Calculated properties

Calculations on orthorhombic MgNi5Al6 (Cmmm) with DFT (r2SCAN) yield an average interband contribution to Im(ε) in the 800–2500 nm range of 22.
With DFT (r2SCAN), we obtain for orthorhombic MgRuZn4 (Immm) an average interband contribution to Im(ε) in the 800–2500 nm range of 19.
With r²SCAN+rVV10, we obtain for monoclinic SrRhBi (P21/c) an average interband contribution to Im(ε) in the 800–2500 nm range of 27.
Calculations on rhombohedral Ni3GaGe3 (R-3) with DFT (r2SCAN) yield an average interband contribution to Im(ε) in the 800–2500 nm range of 24.
With DFT (r2SCAN), we obtain for tetragonal Sr2NiZn3Ge4 (P-4m2) an average interband contribution to Im(ε) in the 800–2500 nm range of 32.
With DFT (r2SCAN), we obtain for Ti5Pd5Pt2 (C2/m) an average interband contribution to Im(ε) in the 800–2500 nm range of 43.
With DFT (r2SCAN), we obtain for hexagonal Zr4GaPN2 (P-6m2) an average interband contribution to Im(ε) in the 800–2500 nm range of 36.
With DFT (r2SCAN), we obtain for rhombohedral BaIr6Al12 (R-3m) an average interband contribution to Im(ε) in the 800–2500 nm range of 27.
With DFT (r2SCAN), we obtain for hexagonal Zr2RhAl3 (P63/mmc) an average interband contribution to Im(ε) in the 800–2500 nm range of 35.
With DFT (r2SCAN), we obtain for Ag2As3Se6 (C2/m) an average interband contribution to Im(ε) in the 800–2500 nm range of 8.2.
Calculations on orthorhombic ErCoC2 (Amm2) with DFT (r2SCAN) yield an average interband contribution to Im(ε) in the 800–2500 nm range of 16.
With DFT (r2SCAN), we obtain for tetragonal Ti3Fe2Ga (P4/mmm) an average interband contribution to Im(ε) in the 800–2500 nm range of 35.
Calculations on hexagonal Sc2AlN (P63/mmc) with DFT (r2SCAN) yield an average interband contribution to Im(ε) in the 800–2500 nm range of 20.
With DFT (r2SCAN), we obtain for BaPd5Al2 (Immm) an average interband contribution to Im(ε) in the 800–2500 nm range of 29.
With DFT (r2SCAN), we obtain for hexagonal Zr5Bi3N (P63/mcm) an average interband contribution to Im(ε) in the 800–2500 nm range of 37.
With DFT (r2SCAN), we obtain for hexagonal MnCoAs (P-62m) an average interband contribution to Im(ε) in the 800–2500 nm range of 27.